Computed values

r2SCAN gives Sc2CoAl3 in P63/mmc, hexagonal an energy above the hull (EAH) of 0.0 meV atom⁻¹, a cohesive energy of 4.46 eV atom⁻¹, a density of states at the Fermi energy of 0.23 per eV per atom, a bare Sommerfeld coefficient of 3.18 mJ/(mol K²) and a density of 3.85 g/cm^3.

PBEsol+DMFT gives Ti4SiC2S in P-6m2, hexagonal a Sommerfeld parameter γ of 8.112 mJ/(mol K²).

r2SCAN gives CaAlSi2 in P-3m1, trigonal an energy above the hull (EAH) of 25 meV atom⁻¹, a cohesive energy of 4.11 eV atom⁻¹, a density of states at the Fermi energy of 0.16 per eV per atom, a bare Sommerfeld coefficient of 1.48 mJ/(mol K²) and a density of 2.43 g/cm^3.

r2SCAN gives Sr3Au11 in Immm, orthorhombic an energy above the hull (EAH) of 12 meV atom⁻¹, a cohesive energy of 3.63 eV atom⁻¹, a density of states at the Fermi energy of 0.24 per eV per atom, a bare Sommerfeld coefficient of 7.8 mJ/(mol K²), a density of 12.93 g/cm^3 and an energy of formation including the spin-orbit interaction of -0.553 eV atom⁻¹.

PBEsol+DMFT gives Cr2Hf2C3 in C2/m, monoclinic a Sommerfeld parameter γ of 13.125 mJ/(mol K²).

r²SCAN+U predicts that orthorhombic lithium vanadium oxyphosphate (LiVO(PO4)) has an isochoric heat capacity CV at T = 50 K of 11.2 J/(mol K), an isochoric heat capacity CV at T = 100 K of 45.6 J/(mol K), an isochoric heat capacity CV at T = 200 K of 100.8 J/(mol K), an isochoric heat capacity CV at T = 298 K of 132.0 J/(mol K), an isochoric heat capacity CV at T = 600 K of 174.4 J/(mol K) and an isochoric heat capacity CV at T = 1000 K of 188.8 J/(mol K).

PBEsol+DMFT predicts that ordered Ta2.5Nb1.5N3 in C2/m, monoclinic has a Sommerfeld parameter γ of 5.488 mJ/(mol K²).

Measurements on Zr(SO4)2 (Pnma) find a standard entropy of 133.05 J/(mol K) (298.15 K). r2SCAN predicts that Zr(SO4)2 in Pnma has a lattice vibrational entropy at 50 K of 13 J/(mol K), a lattice vibrational entropy at 100 K of 46 J/(mol K), a lattice vibrational entropy at 200 K of 117 J/(mol K), a lattice vibrational entropy at 298 K of 178 J/(mol K), a lattice vibrational entropy at 600 K of 320 J/(mol K) and a lattice vibrational entropy at 1000 K of 446 J/(mol K).

When ZrC (Fm-3m) is measured, the linear thermal expansion coefficient is 6.93 10⁻⁶/K (face-centred cubic), the heat capacity is 37.899 J/(mol K) (single crystal, 298.15 K) and the standard entropy is 7.96 cal/(mol K) (single crystal, 298.15 K). r2SCAN predicts that rock-salt zirconium monocarbide (ZrC) has a direction-averaged CLTE at 300 K of 5.710 ppm/°C, an average Grüneisen parameter at 300 K of 1.648, a constant-pressure heat capacity at 300 K of 38.12 J/(mol K) and an entropy at 298.15 K of 33.48 J/(mol K).

r2SCAN gives Sr3Au8Bi in R3m, rhombohedral an energy above the hull (EAH) of 101 meV atom⁻¹, a cohesive energy of 3.47 eV atom⁻¹, a density of states at the Fermi energy of 0.33 per eV per atom, a bare Sommerfeld coefficient of 9.4 mJ/(mol K²), a density of 12.54 g/cm^3 and an energy of formation including the spin-orbit interaction of -0.557 eV atom⁻¹.

r2SCAN gives YScF6 in Fm-3m, cubic a lattice vibrational entropy at 50 K of 25.6 J/(mol K), a lattice vibrational entropy at 100 K of 75.2 J/(mol K), a lattice vibrational entropy at 200 K of 161.6 J/(mol K), a lattice vibrational entropy at 298 K of 225.6 J/(mol K), a lattice vibrational entropy at 600 K of 353.6 J/(mol K) and a lattice vibrational entropy at 1000 K of 452.8 J/(mol K).

PET-OMAD-S (machine-learned potential) gives BaSr2S3 in P-3m1, trigonal an entropy at 298.15 K of 218.88 J/(mol K).

r2SCAN gives Ce6Ni6P17 in I-43m an energy above the hull (EAH) of 3 meV atom⁻¹, a cohesive energy of 4.76 eV atom⁻¹, a density of states at the Fermi energy of 0.42 per eV per atom, a bare Sommerfeld coefficient of 28.4 mJ/(mol K²) and a density of 5.54 g/cm^3.

PBEsol+DMFT predicts that ZrRu2N in P4/nmm, tetragonal (on the lattice of ZrNb2N) has a Sommerfeld parameter γ of 16.760 mJ/(mol K²).

r²SCAN+rVV10 predicts that EuAl2Cl8 in P2/c, monoclinic has a lattice vibrational entropy at 50 K of 60 J/(mol K), a lattice vibrational entropy at 100 K of 153 J/(mol K), a lattice vibrational entropy at 200 K of 289 J/(mol K), a lattice vibrational entropy at 298 K of 383 J/(mol K), a lattice vibrational entropy at 600 K of 564 J/(mol K) and a lattice vibrational entropy at 1000 K of 702 J/(mol K).

r2SCAN predicts that LaRh2Sn2 in P4/nmm has an energy above the hull (EAH) of 0.0 meV atom⁻¹, a cohesive energy of 5.08 eV atom⁻¹, a density of states at the Fermi energy of 0.63 per eV per atom, a bare Sommerfeld coefficient of 7.40 mJ/(mol K²), a density of 8.86 g/cm^3 and an energy of formation including the spin-orbit interaction of -0.812 eV atom⁻¹.

As measured, Rh (Fm-3m) has a linear thermal expansion coefficient of 8.5 10⁻⁶/K (fcc (A1), 273 to 373 K), a Grüneisen parameter of 2.23, a heat capacity of 25.1 J/(mol K) (293 K) and a standard entropy of 31.51 J/(mol K) (fcc, 298.15 K). PBEsol gives metallic rhodium (Rh) a direction-averaged CLTE at 300 K of 7.692 ppm/°C, an average Grüneisen parameter at 300 K of 2.293, a constant-pressure heat capacity at 300 K of 24.68 J/(mol K) and an entropy at 298.15 K of 30.68 J/(mol K).

PET-MAD, harmonic, on a structure that the potential relaxed and DFT didn't gives Sr2YSnN3 in C2/m, monoclinic a MLIP ratio of the top to the bottom of the first phonon gap (1 if gapless) of 1.05, a zero-point vibrational energy (ZPVE) from a machine-learning interatomic potential of 46.5 meV atom⁻¹ and a vibrational contribution to the entropy at T = 298 K (ML potential) of 183.4 J/(mol K).

r2SCAN predicts that CuPdP2O7 in C2/c, monoclinic has an isochoric heat capacity CV at T = 50 K of 30 J/(mol K), an isochoric heat capacity CV at T = 100 K of 74 J/(mol K), an isochoric heat capacity CV at T = 200 K of 138 J/(mol K), an isochoric heat capacity CV at T = 298 K of 178 J/(mol K), an isochoric heat capacity CV at T = 600 K of 236 J/(mol K) and an isochoric heat capacity CV at T = 1000 K of 258 J/(mol K).

a learned potential, harmonic, at constant volume, on a structure that the potential relaxed and DFT didn't predicts that Zr6CI12 in R-3, rhombohedral (element: C) has a lattice specific heat Cv at 298 K (harmonic phonons, ML potential) of 446 J/(mol K).

r²SCAN+U gives CuMnRuO6 in C2/c, monoclinic an energy above the hull (EAH) of 67 meV atom⁻¹, a density of states at the Fermi energy of 0.13 per eV per atom, a bare Sommerfeld coefficient of 2.88 mJ/(mol K²) and a density of 5.70 g/cm^3.

r2SCAN predicts that FeNi12Zn3 in P4/mmm, tetragonal has an energy above the hull (EAH) of 14 meV atom⁻¹, a cohesive energy of 4.17 eV atom⁻¹, a density of states at the Fermi energy of 0.64 per eV per atom, a bare Sommerfeld coefficient of 24.3 mJ/(mol K²) and a density of 9.05 g/cm^3.

PBEsol+DMFT gives Co5Al4Ge in P4/mmm, tetragonal a Sommerfeld parameter γ of 25.08 mJ/(mol K²).

r2SCAN gives CoIrCuGe in F-43m, cubic an energy above the hull (EAH) of 117 meV atom⁻¹, a cohesive energy of 4.96 eV atom⁻¹, a density of states at the Fermi energy of 0.27 per eV per atom, a bare Sommerfeld coefficient of 2.56 mJ/(mol K²), a density of 12.71 g/cm^3 and an energy of formation including the spin-orbit interaction of -0.041 eV atom⁻¹.